r2SCAN, initial state alone predicts that CaSeO2 in P3 (element: Se) has a mean initial-state estimate of the Se 3d5/2 binding energy of 54.39 eV and a range of the initial-state estimates of Se 3d5/2 over the sites of 5.20 eV.